Calculated properties

ordered Ge0.2Si0.8C (I-4m2) by PET-OMAD-S (machine-learned potential) -> formation energy per atom -0.14 eV atom⁻¹
Sr2Ni4SnSb3 (P-4m2) by DFT (r2SCAN) -> formation energy per atom -0.55 eV atom⁻¹
Ac2AgPuO8 (P-1) by DFT (r2SCAN) -> valence band effective density of states Nv at 300 K 7.2e+20 per cm³, separation of the two highest valence bands in the VBM spin channel 0.00 eV, splitting between the highest spin-up and highest spin-down valence states 0.01 eV
Y4SbPSe2 (P2/m) by r2SCAN+rVV10 -> bulk modulus 80 GPa